Simulation summary

Mg incorporated on the La sublattice in La₂(SeO₃)₃ [Pnma] (in the growth that favours it most) was studied in r2SCAN with HSE06 band edges (remark: further charges may be stable), where its formation energy at the VBM for charge state +1 equals 1.73 eV, its formation energy at the VBM for charge state 0 equals 2.42 eV and its formation energy at the VBM for charge state -1 equals 3.54 eV.

Mg on Nd's site in NdMoO4Br [P-1] (site 2i at 0.14 0.13 0.73, in the growth that favours it most) was studied in r2SCAN with HSE06 band edges (remark: further charges may be stable), where its formation energy at the VBM for charge state +1 equals 2.13 eV, its formation energy at the VBM for charge state 0 equals 2.03 eV and its formation energy at the VBM for charge state -1 equals 3.53 eV.

Within r2SCAN with HSE06 band edges, a vacancy on the Y sublattice in T-YTaO₄ [I4₁/a] (in the growth that favours it most) (remark: further charges may be stable) is found to have a formation energy at the VBM for charge state +3 of 4.18 eV, a formation energy at the VBM for charge state +2 of 4.83 eV, a formation energy at the VBM for charge state +1 of 5.54 eV, a formation energy at the VBM for charge state 0 of 6.51 eV, a formation energy at the VBM for charge state -1 of 7.69 eV and a formation energy at the VBM for charge state -2 of 8.72 eV.

N on Se's site in HgCd3Se4 [Pmn21] (site 2a at 0 0.83 0.13, in the growth that favours it most) was studied in r2SCAN+rVV10 with HSE06 band edges, where its formation energy at the VBM for charge state +3 equals 5.01 eV, its formation energy at the VBM for charge state +2 equals 4.31 eV and its formation energy at the VBM for charge state -1 equals 4.50 eV.

N incorporated on the O sublattice in trigonal YOF (in the growth that favours it most) was studied in r2SCAN with HSE06 band edges, where its formation energy at the VBM for charge state 0 equals 2.27 eV and its formation energy at the VBM for charge state -1 equals 4.78 eV.

A vacancy on the Te sublattice in CdZnTe₂ [P4̄m2] (in the growth that favours it most) was studied in r2SCAN+rVV10 with HSE06 band edges, where its formation energy at the VBM for charge state +2 equals 0.51 eV, its formation energy at the VBM for charge state +1 equals 1.46 eV, its formation energy at the VBM for charge state 0 equals 1.62 eV, its formation energy at the VBM for charge state -1 equals 3.44 eV, its formation energy at the VBM for charge state -2 equals 4.79 eV and its formation energy at the VBM for charge state -3 equals 7.37 eV.

Within r2SCAN with HSE06 band edges, Si vacancy in Zn2SnSiP4 [I-4] (in the growth that favours it most) (remark: further charges may be stable) is found to have a formation energy at the VBM for charge state -4 of 9.44 eV.

Within r2SCAN with HSE06 band edges, Ga on Y's site in Y4Ga2O9 [P21/c] (site 4e at 0.27 0.1 0.8, in the growth that favours it most) (remark: further charges may be stable) is found to have a formation energy at the VBM for charge state 0 of 1.29 eV.

Within r2SCAN with HSE06 band edges, a Ga-on-N antisite defect in Ga₇BN₈ [Cm] (site 4b at 0.08 0.28 0.53, in the growth that favours it most) (remark: further charges may be stable) is found to have a formation energy at the VBM for charge state +1 of 2.24 eV, a formation energy at the VBM for charge state 0 of 4.50 eV and a formation energy at the VBM for charge state -1 of 7.36 eV.

Within r2SCAN+rVV10 with HSE06 band edges, Te incorporated on the I sublattice in Rb₂K₂OI₂ [I4/mmm] (in the growth that favours it most) (remark: further charges may be stable) is found to have a formation energy at the VBM for charge state 0 of 0.66 eV and a formation energy at the VBM for charge state -1 of 1.61 eV.

Within r2SCAN with HSE06 band edges, a single vacancy in diamond-cubic Ge [Fd3̄m] (in the growth that favours it most) (remark: In silicon so small a cell misses the pairing of the vacancy's bonds, so +1 comes out stable, which it isn't, and in r2SCAN the levels were 0.4 eV off) is found to have a formation energy at the VBM for charge state 0 of 3.03 eV, a formation energy at the VBM for charge state -1 of 3.17 eV, a formation energy at the VBM for charge state -2 of 3.48 eV, a formation energy at the VBM for charge state -3 of 3.90 eV and a formation energy at the VBM for charge state -4 of 4.79 eV.

Within r2SCAN with HSE06 band edges, Li on Zn's site in Mg2CdZnO4 [I-42m] (in the growth that favours it most) (remark: further charges may be stable) is found to have a formation energy at the VBM for charge state +1 of 1.86 eV, a formation energy at the VBM for charge state 0 of 1.69 eV and a formation energy at the VBM for charge state -1 of 2.82 eV.

Within r2SCAN with HSE06 band edges, the H interstitial in BaSi₇P₁₀ [P1] (in the growth that favours it most) (remark: further charges may be stable) is found to have a formation energy at the VBM for charge state +1 of -0.07 eV and a formation energy at the VBM for charge state -1 of 2.62 eV.

Within r2SCAN with HSE06 band edges, F on O's site in SrY2O4 [Fd-3m] (in the growth that favours it most) (remark: further charges may be stable) is found to have a formation energy at the VBM for charge state +1 of -3.60 eV, a formation energy at the VBM for charge state 0 of 1.50 eV and a formation energy at the VBM for charge state -1 of 6.56 eV.

Within r2SCAN with HSE06 band edges, Cl incorporated on the O sublattice in BaCa₂(CO₃)₂F₂ [Cmcm] (site 8g at 0.14 0.63 0.25, in the growth that favours it most) is found to have a formation energy at the VBM for charge state +1 of -0.20 eV, a formation energy at the VBM for charge state 0 of 2.74 eV and a formation energy at the VBM for charge state -1 of 6.31 eV.

Within r2SCAN+rVV10 with HSE06 band edges, a vacancy on the Cd sublattice in MgCdTe₂ [Cm] (site 2a at 0.75 0 0.25, in the growth that favours it most) is found to have a formation energy at the VBM for charge state +3 of 1.75 eV, a formation energy at the VBM for charge state +2 of 1.56 eV, a formation energy at the VBM for charge state 0 of 2.44 eV, a formation energy at the VBM for charge state -1 of 2.58 eV and a formation energy at the VBM for charge state -2 of 3.76 eV.

A vacancy on the Te sublattice in ZrOTe [P4/nmm] (in the growth that favours it most) was studied in r2SCAN+rVV10 with HSE06 band edges (remark: further charges may be stable), where its formation energy at the VBM for charge state +2 equals -0.05 eV and its formation energy at the VBM for charge state 0 equals 1.77 eV.

Mn incorporated on the Mg sublattice in olivine Mg₂SiO₄ (site 4c at 0.22 0.25 0.49, in the growth that favours it most) was studied in r2SCAN with HSE06 band edges, where its formation energy at the VBM for charge state +1 equals -2.64 eV, its formation energy at the VBM for charge state 0 equals -0.03 eV and its formation energy at the VBM for charge state -1 equals 7.22 eV.

Within r2SCAN with HSE06 band edges, a La-on-Zr antisite defect in La₂Zr₂O₇ [C2/m] (in the growth that favours it most) is found to have a formation energy at the VBM for charge state +2 of 0.44 eV, a formation energy at the VBM for charge state +1 of 1.22 eV, a formation energy at the VBM for charge state 0 of 2.03 eV and a formation energy at the VBM for charge state -1 of 3.49 eV.

An In-on-P antisite defect in Ba₃In₂P₄ [C2/c] (site 8f at 0.12 0.33 0.03, in the growth that favours it most) was studied in r2SCAN+rVV10 with HSE06 band edges (remark: further charges may be stable), where its formation energy at the VBM for charge state +4 equals 1.39 eV, its formation energy at the VBM for charge state +3 equals 1.65 eV, its formation energy at the VBM for charge state +2 equals 1.53 eV, its formation energy at the VBM for charge state +1 equals 1.66 eV, its formation energy at the VBM for charge state 0 equals 2.12 eV and its formation energy at the VBM for charge state -1 equals 2.91 eV.

The In self-interstitial in Bi₃InO₆ [R3̄] (in the growth that favours it most) was studied in r2SCAN with HSE06 band edges (remark: further charges may be stable), where its formation energy at the VBM for charge state +3 equals -2.67 eV and its formation energy at the VBM for charge state +1 equals 1.28 eV.

A Sn-on-Cu antisite defect in stannite Cu₂HgSnTe₄ (in the growth that favours it most) was studied in r2SCAN+rVV10 with HSE06 band edges (remark: further charges may be stable), where its formation energy at the VBM for charge state +3 equals 1.20 eV, its formation energy at the VBM for charge state +2 equals 1.15 eV, its formation energy at the VBM for charge state +1 equals 1.15 eV and its formation energy at the VBM for charge state 0 equals 1.53 eV.

Within r2SCAN with HSE06 band edges, the Al interstitial in WO₃ [P2₁/c] (in the growth that favours it most) (remark: further charges may be stable) is found to have a formation energy at the VBM for charge state +3 of -6.74 eV, a formation energy at the VBM for charge state +2 of -3.80 eV, a formation energy at the VBM for charge state +1 of -0.77 eV and a formation energy at the VBM for charge state 0 of 2.30 eV.

Within r2SCAN with HSE06 band edges, Sb incorporated on the In sublattice in bixbyite In₂O₃ (site 8a at 0 0 0, in the growth that favours it most) (remark: further charges may be stable) is found to have a formation energy at the VBM for charge state +2 of -5.13 eV, a formation energy at the VBM for charge state +1 of -2.63 eV and a formation energy at the VBM for charge state 0 of -0.06 eV.